BaCaO2 in #129 by PET-OMat-S (machine-learned potential) => C11 -21.79 GPa, C12 180.2 GPa, C13 39.28 GPa, C33 111.4 GPa, C44 22.00 GPa
W3Co4Ag in P3m1 by PET-OMat-S (machine-learned potential) => C11 230.8 GPa, C12 234.6 GPa, C13 115.3 GPa, C33 307.9 GPa, C44 20.69 GPa
Cr3Ir in #221 by SevenNet-0 (machine-learned potential) => C11 170.4 GPa, C12 192.0 GPa, C44 53.78 GPa